First-principles data

DFT-PBEsol run on Ca3RhN3 (space group P63/m) finished: formation energy = -0.69 eV per atom
PBEsol+U run on ordered Hf0.5Ti0.5O2 (space group P21), (001) surface, 5.0-Å-thick slab (remark: doubtful: it includes the strain energy of another functional's geometry) finished: surface energy = 2.51 J/m²
DFT-PBE run on ScBO3 (scandium orthoborate) (space group R32) finished: computed least direct gap = 4.12 eV
DFT-HSE06 run on KVO3·H2O (space group P1) finished: computed least direct gap = 4.71 eV